Computed values

orthorhombic BaHg6 (Pnma, #62) was studied in DFT-r2SCAN, where its electric field gradient (EFG) Vzz at barium nuclei equals 3.71 ×10²¹ V/m², its ηQ(Ba) equals 0.36, its Ba quadrupolar coupling constant CQ (absolute value) equals 21.2 MHz and its highest ν_NQR(Ba) equals 10.8 MHz.

Within DFT-r2SCAN, tetragonal AgNb3Pd (I4mm, #107) is found to have an electric field gradient (EFG) Vzz at palladium nuclei of -5.20 ×10²¹ V/m², a ηQ(Pd) of 0.00, a Pd quadrupolar coupling constant CQ (absolute value) of 82.9 MHz, a highest ν_NQR(Pd) of 24.9 MHz, an electric field gradient (EFG) Vzz at silver nuclei of -3.13 ×10²¹ V/m² and a ηQ(Ag) of 0.00.

hexagonal AuHf3Ni2Zn3 (P-62m, #189) was studied in DFT-r2SCAN, where its electric field gradient (EFG) Vzz at nickel nuclei equals 6.78 ×10²¹ V/m² and its ηQ(Ni) equals 0.00.

Within DFT-r2SCAN, PdAl6Si2 (P-62m) is found to have an electric field gradient (EFG) Vzz at palladium nuclei of 3.96 ×10²¹ V/m², a ηQ(Pd) of 0.00, a Pd quadrupolar coupling constant CQ (absolute value) of 63.2 MHz, a highest ν_NQR(Pd) of 19.0 MHz, an electric field gradient (EFG) Vzz at silicon nuclei of 1.18 ×10²¹ V/m² and a ηQ(Si) of 0.00.